Simulation summary

At the EAM (force field) level, AlW$_{8}$ (I4/mmm) shows an isotropic shear modulus μ (Hill approximation) of 127.6 GPa, an aggregate Young's modulus Y (VRH) of 327.4 GPa, an elastic modulus C$_{11}$ of 401.5 GPa, an elastic modulus C$_{12}$ of 178.4 GPa, an elastic modulus C$_{13}$ of 168.8 GPa and an elastic modulus C$_{33}$ of 430.1 GPa.

According to RPA+ on r2SCAN's orbitals, interstitial nitrogen (N$_{\mathrm{i}}$) diffusion in diamond-cubic C (neutral charge state, unpaired electrons: 1) (remark: The program warned of lost_moment) has a migration energy for three-dimensional diffusion of 1.80 eV.